| Formula | Space group | Functional | Remark | Result |
|---|---|---|---|---|
| PuK2Cl6 | P-1, #2 | r2SCAN+rVV10 | - | unit cell volume (Z = 1) 262.7 Å³; volume per atom 29.19 Å³ |
| Co2CrMn5Mo4 | C2/m, #12 | PET-OMat-S (machine-learned potential) | - | volume of the unit cell 295.4 Å³; number of atoms in the cell 24 |
| Li2Sr2Ca2Ge2Te4Se3 | R-3m | r2SCAN+rVV10 | - | unit cell volume (hexagonal axes) 1274 Å³; number of formula units Z 3; volume per atom 28.31 Å³ |
| Nb2WMo | F-43m | SCAN | - | cell volume 265.9 Å³; number of formula units Z 4 |
| Mg2Si2As3P | C2, #5 | HSEsol | - | cell volume V 357.0 Å³; number of formula units Z 2; volume per atom 22.31 Å³ |
| Cu7Si | Fm-3m, #225 | r²SCAN | - | volume of the unit cell 368.3 Å³; number of formula units Z 4; volume per atom 11.51 Å³ |
| hexagonal La2O2S | P-3m1 | AM05 | - | cell volume 96.45 Å³; number of formula units Z 1 |
| Ga2O3 | Pnma, #62 | PET-MAD-S 1.6 (machine-learned potential) | doubtful: a label or description may not fit the structure that was computed | conventional cell volume 230.1 Å³; number of atoms in the cell 20 |
| Au3Li2NaC6 | R32, #155 | LDA | - | unit-cell volume (hexagonal axes, Z = 3) 566.0 Å³; volume per atom 15.72 Å³ |
| InZnY2 | P4/mmm, #123 | r²SCAN | - | volume of the unit cell 97.98 Å³; number of formula units Z 1 |
| Nb2MgCaP4 | P4/mmm, #123 | PBE | - | unit-cell volume 144.1 Å³; number of atoms in the cell 8; volume per atom 18.01 Å³ |
| Hg4MgS4Se | R3m, #160 | PET-OMat-S (machine-learned potential) | - | conventional cell volume (hexagonal axes) 807.2 Å³; number of atoms in the cell 30; volume per atom 26.91 Å³ |